Computed values

* YAlSn (space group Cmcm): DFT (r2SCAN) hull distance 53 meV per atom, atomisation energy per atom 4.22 eV per atom, N(EF) 0.32 per eV per atom, γ_bare 2.28 mJ/(mol K²), density 5.50 g/cc, SOC-corrected formation energy -0.560 eV per atom
* Ca3Cu2In3 (space group C2/m): DFT (r2SCAN) hull distance 56 meV per atom, atomisation energy per atom 3.04 eV per atom, N(EF) 0.49 per eV per atom, γ_bare 9.28 mJ/(mol K²), density 5.01 g/cc
* NbAu8Al2 (space group C2/m): DFT (r2SCAN) hull distance 93 meV per atom, atomisation energy per atom 3.86 eV per atom, N(EF) 0.40 per eV per atom, γ_bare 10.4 mJ/(mol K²), density 15.18 g/cc, SOC-corrected formation energy -0.155 eV per atom
* Sb₁₆Se₃ (space group R3̄m): r2SCAN+rVV10 hull distance 13 meV per atom, atomisation energy per atom 2.84 eV per atom, N(EF) 0.10 per eV per atom, γ_bare 4.6 mJ/(mol K²), density 6.42 g/cc, SOC-corrected formation energy -0.061 eV per atom
* LaMgRhGe₂ (space group I4̄m2): DFT (r2SCAN) hull distance 28 meV per atom, atomisation energy per atom 4.55 eV per atom, N(EF) 0.35 per eV per atom, γ_bare 4.15 mJ/(mol K²), density 6.90 g/cc
* Cr2IrB2 (space group Immm): DFT (r2SCAN) hull distance 100 meV per atom, atomisation energy per atom 5.57 eV per atom, N(EF) 0.46 per eV per atom, γ_bare 5.45 mJ/(mol K²), density 9.99 g/cc, SOC-corrected formation energy -0.273 eV per atom
* Co₃Ni₂Ir₂ (space group C2/m): DFT (r2SCAN) hull distance 62 meV per atom, atomisation energy per atom 5.35 eV per atom, N(EF) 0.91 per eV per atom, γ_bare 15.05 mJ/(mol K²), density 13.48 g/cc, SOC-corrected formation energy 0.039 eV per atom
* YRuGa₂ (space group Pnma): DFT (r2SCAN) hull distance 5 meV per atom, atomisation energy per atom 4.66 eV per atom, N(EF) 0.34 per eV per atom, γ_bare 3.16 mJ/(mol K²), density 7.39 g/cc